formula  symmetry  case  observed  theory  remark  electron band mass [mₑ]
K3Ce2ErS6  C2/m  -  -  r²SCAN+rVV10  -  1.50
6H-SiC  P63mc  sheared by +3.6% between the [11-20] and [1-100] axes  unstrained SiC (6H, P63mc): electron mass = 0.61 m_e  GLLB-SC  -  0.52
SrZrO3  Cmcm  sheared by +5.4% between the [100] and [001] axes  -  GGA-PBEsol  -  0.61
NaIn5Br6  C2/m  -  -  r²SCAN+rVV10  -  0.46
NiGeO3  R-3  -  -  GGA-PBEsol  -  1.34
K3Ba2WO6  P-1  -  -  r²SCAN+U  -  0.68
KIrS2  P-3m1  -  -  r2SCAN meta-GGA  -  0.45
YInGaN3  P21  -  -  r2SCAN meta-GGA  -  0.34
Dy(OH)2Br  P21/m  -  -  r²SCAN+rVV10  -  1.00
C11H12F6  P-1  -  -  r²SCAN+rVV10  -  19.00
Na3Pm2BiSe6  C2/m  -  -  r²SCAN+rVV10  -  0.74
Cu2CdSnTe2Se2  Fmm2  -  -  HSE06 + spin-orbit coupling  -  0.12
Sr2In2O5  I-42m  -  -  HSE06 hybrid DFT  -  0.33
YSc2GaN4  Pm  -  -  GGA-PBEsol  -  0.73
C6F8O4  P-1  under uniaxial strain of -3% in the [100] direction  -  r²SCAN+D3(BJ)  doubtful  4.43
Ga2Te2Se  Cc  -  -  r²SCAN+rVV10  -  0.19
Rb2PdH6  Fm-3m  -1% biaxial strain in the (001) plane  -  MGGAC  doubtful  0.72
InGa2Al2P5  I-4m2  -  -  GGA-PBEsol  -  0.29
C12OBr10  P-1  -  -  r²SCAN+rVV10  -  0.76
C10H16Cl2Si2  P21/c  -  -  r²SCAN+rVV10  -  15.00
SiO2  P6322  -3% uniaxial deformation along [1-100], cell otherwise fixed  SiO2 (amorphous): electron mass = 0.5 m_e (film, tunnelling effective mass, thermally grown thin oxide, Fowler-Nordheim tunnelling)  r2SCAN meta-GGA  -  0.56
Bi2(CO3)3  I213  -  -  r2SCAN meta-GGA  -  1.90
BaCa4Bi2O2  Pmm2  -  -  MS1  -  0.17
Cd3HgSeS3  Imm2  -  -  GGA-PBEsol  -  0.05